First-principles data

Task: estimate the PBEsol, harmonic result for Tc2HfSb (Fm-3m) (element: Sb).
Answer: edge ratio ν_high/ν_low of the lowest-frequency vibrational band gap calculated with PBEsol (1 if no gap opens) 1, ZPE (PBEsol) 30.4 meV per atom, vibrational contribution to the entropy at T = 298 K from DFT-PBEsol 130.8 J/(mol K), PBEsol harmonic phonon heat capacity CV at 298 K 94.4 J/(mol K), Sb-projected mean phonon frequency from PBEsol 155 cm⁻¹ and Sb RMS thermal displacement per Cartesian direction at 298 K from PBEsol 0.059 angstrom

Task: estimate the PBEsol, harmonic result for stannite CdCu2SiTe4 (element: Cu).
Answer: edge ratio ν_high/ν_low of the lowest-frequency vibrational band gap calculated with PBEsol (1 if no gap opens) 1.7, ZPE (PBEsol) 26.0 meV per atom, vibrational contribution to the entropy at T = 298 K from DFT-PBEsol 323.2 J/(mol K), Cu-projected mean phonon frequency from PBEsol 131 cm⁻¹, copper mean force constant ⟨F⟩ calculated with PBEsol 76 N/m and Cu RMS thermal displacement per Cartesian direction at 0 K from PBEsol 0.0522 angstrom

Task: estimate the PBEsol, harmonic result for Tc2ThSi2 (I4/mmm).
Answer: edge ratio ν_high/ν_low of the lowest-frequency vibrational band gap calculated with PBEsol (1 if no gap opens) 1.4, ZPE (PBEsol) 40.2 meV per atom and vibrational contribution to the entropy at T = 298 K from DFT-PBEsol 153.0 J/(mol K)

Q: What does PBEsol, harmonic give for BaTe3 (P-421m)?
A: The edge ratio ν_high/ν_low of the lowest-frequency vibrational band gap calculated with PBEsol (1 if no gap opens) is 1, the ZPE (PBEsol) is 15.5 meV per atom, the vibrational contribution to the entropy at T = 298 K from DFT-PBEsol is 199.2 J/(mol K) and the PBEsol harmonic phonon heat capacity CV at 298 K is 98.4 J/(mol K).

Q: What does PBEsol, harmonic give for GaLa3 (Pm-3m) (at: R)?
A: The edge ratio ν_high/ν_low of the lowest-frequency vibrational band gap calculated with PBEsol (1 if no gap opens) is 1, the ZPE (PBEsol) is 13.4 meV per atom, the vibrational contribution to the entropy at T = 298 K from DFT-PBEsol is 213.6 J/(mol K) and the DFT-PBEsol lowest phonon wavenumber at q = R (< 0 if imaginary) is 32 cm⁻¹.

Task: estimate the PBEsol, harmonic result for CuNiMn2O6 (R3).
Answer: edge ratio ν_high/ν_low of the lowest-frequency vibrational band gap calculated with PBEsol (1 if no gap opens) 1.02, ZPE (PBEsol) 70.0 meV per atom, vibrational contribution to the entropy at T = 298 K from DFT-PBEsol 164 J/(mol K) and PBEsol harmonic phonon heat capacity CV at 298 K 187 J/(mol K)

Q: What does PBEsol, harmonic give for AuKTe2 (P4/mbm) (element: K)?
A: The edge ratio ν_high/ν_low of the lowest-frequency vibrational band gap calculated with PBEsol (1 if no gap opens) is 1.19, the ZPE (PBEsol) is 17.8 meV per atom, the vibrational contribution to the entropy at T = 298 K from DFT-PBEsol is 194.8 J/(mol K), the K-projected mean phonon frequency from PBEsol is 91 cm⁻¹, the potassium mean force constant ⟨F⟩ calculated with PBEsol is 20 N/m and the K RMS thermal displacement per Cartesian direction at 0 K from PBEsol is 0.0718 angstrom.

Q: What does harmonic phonons (PBEsol, with r2SCAN's Born charges) give for Au3Ba2Ra4As3 (P-3m1)?
A: The edge ratio ν_high/ν_low of the lowest-frequency vibrational band gap calculated with PBEsol (1 if no gap opens) is 1, the ZPE (PBEsol) is 12.9 meV per atom, the vibrational contribution to the entropy at T = 298 K from DFT-PBEsol is 658 J/(mol K) and the PBEsol harmonic phonon heat capacity CV at 298 K is 296 J/(mol K).